First-principles data

With DFT (PBEsol), we obtain for Sn₂Si₆GeC₇ [Imm2] (remark: doubtful: it includes the strain energy of another functional's geometry) an energy of mixing from SnSi3Ge4 and SnSi3C4 in the Amm2 structure of 304.3 meV/atom.